DFT results

Formula & Symmetry & Case & Method & Remark & Result \\
\hline
ZnP3 & Pmmn & - & DFT (r2SCAN) & - & colour CIELAB (L*) 63; colour CIELAB (a*) 13; colour CIELAB (b*) -2; colour CIELAB (C*) 13 \\
Mg3Y3AuAgCu & P3 & neutral silver self-interstitial, 27-atom supercell, elemental reference states & r²SCAN+SOC & doubtful: it includes the strain energy of another functional's geometry & defect formation energy 1.34 eV \\
BaSnH2Cl8 & P-1 & - & r²SCAN+rVV10 & - & field gradient Vzz (Ba) -11.3 ×10²¹ V/m²; field gradient's asymmetry (Ba) 0.09; quadrupole coupling size (Ba) 64.3 MHz; highest NQR line (Ba) 32.2 MHz; field gradient Vzz (Sn) 6.83 ×10²¹ V/m²; field gradient's asymmetry (Sn) 0.77 \\
Ca3PdAl3Si2 & P-62m & - & DFT (r2SCAN) & metallic, and in good metals electrons carry most of the heat & bulk over shear modulus 1.35; longitudinal sound speed 6.66 km/s; transverse sound speed 4.07 km/s; mean sound speed 4.49 km/s; Debye temperature 492 K; minimum lattice thermal conductivity 1.1 W/(m K) \\